ZnGa2Al [P4/mmm] was studied in DFT-r2SCAN, where its resistivity times mean free path along worst axis equals 6.85 ×10⁻¹⁶ Ω m².
Within r²SCAN+rVV10, Y2MnSe4 [Fd-3m] (at 600 K) is found to have a frequency below which heat is carried in 100 nm grains (50%) of 44 cm-1 and a frequency below which heat is carried in 100 nm grains (90%) of 127 cm-1.
ordered Rb0.5K2.5Bi [P3m1] was studied in r²SCAN+rVV10, where its distance to the next valence band equals 0.00 eV.
zirconium nitride [P63/mmc] was studied in r²SCAN+rVV10, where its least plasma energy over polarisations equals 1.86 eV, its ratio of the second-greatest to the greatest of the three principal plasma energies equals 0.59, its share of sunlight that a flat surface absorbs equals 40 %, its transmittance of daylight through a film 10 nm thick equals 30 %, its plasmonic quality −ε1/ε2 at 633 nm equals 0.62 and its reflectance at 633 nm equals 71 %.